[PBEsol] Ca₃N (No. 193): cell volume (8 atoms) = 227.1 Å³
[MS0] SrB₆ (No. 221): unit cell volume = 73.41 Å³, number of formula units Z = 1
[MACE-MPA-0+D3(BJ) (machine-learned potential)] ScAlO₃ (No. 12): unit cell volume (20 atoms) = 207.7 Å³
[PBEsol] Ga₄B₃As₇ (No. 160): volume of the conventional unit cell (hexagonal axes) = 784.3 Å³, number of formula units Z = 3, volume per atom = 18.67 Å³
[SevenNet-0 (machine-learned potential)] CsKH₆GeO₆ (No. 146): unit-cell volume (hexagonal axes) = 516.3 Å³, number of atoms in the cell = 45
[MACE-MPA-0 (machine-learned potential)] WMoCrC₃ (No. 156): unit cell volume (Z = 1) = 58.47 Å³
[r2SCAN] Co2MnN3 (Imm2): unit-cell volume (Z = 2) = 120.2 Å³
[r2SCAN] CsCl-type AlCo: volume of the conventional unit cell = 22.44 Å³, number of formula units Z = 1
[Stillinger-Weber (force field)] ZnCd₃S₄ (No. 215): volume of the unit cell = 188.3 Å³, number of formula units Z = 1
[r2SCAN+rVV10] Hf₄RhCu (No. 65): unit cell volume = 220.1 Å³, number of formula units Z = 2
[HSE06] Y2Ti2Ga2B (C2/m): unit cell volume (14 atoms) = 280.5 Å³
[r2SCAN+rVV10] GeSi₂N₄ (No. 164): cell volume (7 atoms) = 69.65 Å³, volume per atom = 9.950 Å³